DFT results

Within r²SCAN, MgBi$_{4}$O$_{8}$ (P-1) (remark: without LO-TO splitting) is found to have a highest zone-center phonon of 557 cm-1. Ru$_{3}$Rh (P-6m2) was studied in r²SCAN, where its mean Bader charge (Ru) equals 0.04 e and its mean Bader charge (Rh) equals -0.13 e. InNb$_{3}$(PO$_{4}$)$_{6}$ (R3) was studied in r²SCAN, where its highest polar longitudinal frequency equals 1288 cm-1. Within r²SCAN, YZr$_{2}$Al$_{2}$ (P4/mbm) is found to have a resistivity times mean free path along worst axis of 26.2 ×10⁻¹⁶ Ω m².